Calculated properties

| Compound | Space group | Functional | ε1 at 633 nm | Imaginary permittivity ε″ at 633 nm |
|---|---|---|---|---|
| Sr2LaSe3 | P-3m1 | r²SCAN+rVV10 | 2.3 | 3.1 |
| Zn2Al3 | C2/m | r2SCAN | -49 | 26 |
| Zr2CSb | P63/mmc | r2SCAN | -4.8 | 17 |
| Cr3Si-type V3Pt | - | r2SCAN | -11 | 41 |
| Ag2RuO4 | C2/m | r2SCAN | 2.5 | 12 |
| La4Pt3Cu | Pmm2 | r2SCAN | 0.92 | 11 |
| ErNi2B2C | I4/mmm | r2SCAN | 1.4 | 18 |
| Sc2MgGaC | P4/mmm | r2SCAN | 1.3 | 13 |
| Rh3PtGa2 | P2/m | r2SCAN | -3.9 | 21 |
| ordered SrCu3Ga0.5Al0.5 | R-3m | r2SCAN | -14 | 14 |
| CaRhSi3 | I4mm | r2SCAN | -9.2 | 15 |
| Y4Rh2Au | R-3m | r2SCAN | -4.8 | 15 |
| FeCoAl2 | Pmma | r2SCAN | 1.6 | 18 |
| CaPdZnGa | R3m | r2SCAN | -10 | 8.1 |
| Mg4Al5 | P63/mmc | r2SCAN | -31 | 31 |
| CaPdSb | P-6m2 | r2SCAN | 12 | 3.4 |
| SrIrGeSi2 | I4mm | r2SCAN | -9.2 | 15 |
| YAcCu2Ge2 | P-3m1 | r2SCAN | -1.1 | 19 |
| Ba2PdZn4Ge3 | P-4m2 | r2SCAN | 8.6 | 21 |
| Y2Pd2Si3 | Cmcm | r2SCAN | 4.6 | 19 |
| ordered PtIn0.5Ga0.5 | Pmmn | r2SCAN | -2.2 | 15 |
| Zr2IrSi2 | C2/m | r2SCAN | 8.1 | 21 |
| CaAgGa | P-6m2 | r2SCAN | -9.9 | 10 |
| MgCuAu6 | P4/mmm | r2SCAN | -12 | 3.8 |